α-AgGaO2 (R-3m) by CHGNet 0.3.0 (machine-learned potential) → unit cell volume (hexagonal axes) 150.7 Å³, number of atoms in the cell 12, volume per atom 12.56 Å³
LiAuTe (F-43m) by r2SCAN+rVV10 → unit cell volume (Z = 4) 271.9 Å³
LiRhCu6 (P-6m2) by r2SCAN meta-GGA → unit cell volume (Z = 1) 95.52 Å³, volume per atom 11.94 Å³
Mo₂Se₃Te (P3m1) by optB88-vdW → unit cell volume (6 atoms) 136.5 Å³